[r²SCAN] monoclinic Mn₃Au₁₁ (space group C2/m), (0 0 1) surface plane, half a layer of Au termination above Au, Mn, Au, Au, Au, Au, Mn, Au, Au, Au and Mn: vacuum work function = 4.78 eV
[DD-r²SCANH] alpha-SrSiO3 (space group C2/c), +3.6% biaxial strain in the (001) plane: computed VBM–CBM gap = 8.37 eV
[r²SCAN] monoclinic Ca₂Hf₃O₈ (space group C2/m), absolute temperature 300 K: lattice thermal conductivity along the a axis within a single 100 nm grain = 3.1 W m-1 K-1, κL ∥ b (within one 100 nm grain) = 4.4 W m-1 K-1, grain-interior phonon thermal conductivity parallel to c at 100 nm grain size = 5.4 W m-1 K-1
[HSE06 with spin–orbit coupling] BiCuSnS4 (space group Imma), holes: S (600 K, doping 1e+18 cm⁻³) = -108 μV/K, S (600 K, doping 1e+19 cm⁻³) = 257 μV/K, S (600 K, doping 1e+20 cm⁻³) = 302 μV/K, S (600 K, doping 1e+21 cm⁻³) = 118 μV/K
[r²SCAN+U] V0.5Fe1.5O3 (space group R-3c), random alloy: atomic volume = 10.2 Å3/atom
[r²SCAN] orthorhombic lead chromate: distance to the convex hull = 21 meV atom⁻¹, atomization energy per atom = 4.69 eV atom⁻¹, D_calc = 6.09 g/cm3, spin-orbit-corrected formation energy per atom = -1.683 eV atom⁻¹ [expt.: density = 6.21 g/cm³ (orthorhombic); PbCrO4 (P21/c): cohesive energy = 2519.2 kJ/mol (298 K), formation enthalpy = -930.9 kJ/mol (298.15 K)]
[r²SCAN+rVV10 shifted to the HSE06 gap] CdIBr (space group P3m1): absorption threshold for vertical transitions at α = 1 μm⁻¹ = 3.41 eV, computed onset–gap separation (E_onset − E_gap) = 0.23 eV, absorption threshold for vertical transitions at α = 10 μm⁻¹ = 4.12 eV, absorption coefficient at 589 nm from direct transitions = 0.00 per μm, ideal solar cell efficiency η (thickness L = 0.5 μm, direct absorption) = 1.7 %
[r²SCAN+U] trigonal BiCoRhO₆ (space group P312) (remark: metallic, and in good metals electrons carry most of the heat): bulk modulus divided by modulus of rigidity = 1.56, longitudinal sound velocity vL = 5.45 km s⁻¹, transverse sound velocity = 3.20 km s⁻¹, average sound speed v_avg = 3.55 km s⁻¹, Debye temperature TD = 471 K, minimum lattice contribution to the thermal conductivity = 1.3 W m-1 K-1
[r²SCAN] cubic ErV₂Al₂₀ (space group Fd3̄m): real part of the relative permittivity at 633 nm = -13, imaginary part of the dielectric function at 633 nm = 30
[r²SCAN] orthorhombic BiCuO₃ (space group Pnma): elastic modulus c44 = 57.2 GPa, elastic modulus c55 = 33.4 GPa, elastic modulus c66 = 65.9 GPa
[r²SCAN] Dy on an AlSb(110) substrate: interfacial energy γ = -1.57 J m⁻²
[r²SCAN+rVV10] monoclinic Rb₄Sb₂S₅ (space group Cm): hole effective mass at 5° from the a axis = 0.99 m_0, mh* along b = 2.1 m_0, hole effective mass mh* at 5° from the (001) normal = 3.8 m_0
[r²SCAN] Y5Ru3 (space group P4/ncc): D_calc = 6.67 g/cm3, energy above the convex hull of competing phases = 21 meV atom⁻¹, atomization energy per atom = 5.25 eV atom⁻¹, density of states at the Fermi energy = 0.50 per eV per atom
[r²SCAN+rVV10] PtSi(101)/InSe(0001) [P6₃/mmc] junction (remark: this method failed a lab check: work of separation): separation work = 0.432 J m⁻²
[HSE06] Sc₃.₇₅Al₀.₂₅C₃ (space group I4̄3d), random solid solution: computed VBM–CBM gap = 1.14 eV
[HSE06] monoclinic HgZn₂Te₃ (space group Cc), Li incorporated on the Zn sublattice, site 4a: 0.0 0.25 0.5: (0/−) defect level above the top of the valence band = 0.03 eV, (0/−) defect level below the bottom of the conduction band = 1.41 eV
[r²SCAN-L] Ba2SnTe3 (space group C2/c) (remark: doubtful): average electron effective mass = 0.32 m_0
[r²SCAN shifted to the HSE06 gap] cubic BaPuF₆ (space group Fm3̄m): static index of refraction (electronic only) = 1.36, clamped-ion dielectric permittivity ε(∞) = 1.85, optical constant n at 589 nm = 1.37, Abbe number = 78, absorption threshold for vertical transitions at α = 1 μm⁻¹ = 7.72 eV, computed onset–gap separation (E_onset − E_gap) = 3.62 eV
[r²SCAN] wurtz-stannite AgCd₂GaS₄, (0 1 0) surface plane, Cd₂S₂ termination above GaS, from the bulk band edges: surface electron affinity χ = 4.61 eV
[r²SCAN] tetragonal CuZnAl₄ (space group I4₁/amd): average Bader charge of Cu = -3.16 e, average Bader charge of Zn = -2.62 e, average Bader charge of Al = 1.44 e
[rVV10] tetragonal FePd₂Pt (space group P4/mmm) (remark: doubtful: it includes the strain energy of another functional's geometry): mixing energy relative to FePt₃ and FePd₃ in the Pm3̄m structure = -9.721 meV atom⁻¹
[HSE06] monoclinic Ge(TeO₃)₂ (space group P2₁/c): computed VBM–CBM gap = 5.50 eV
[r²SCAN] wurtzite aluminum nitride (space group P6₃mc), Ge incorporated on the Al sublattice next to Zn incorporated on the Al sublattice: (+/0) defect level above the top of the valence band = 0.06 eV, (0/2−) defect level above the top of the valence band = 4.59 eV
[HSE06] IrSbTe (space group P213): computed direct band gap = 1.61 eV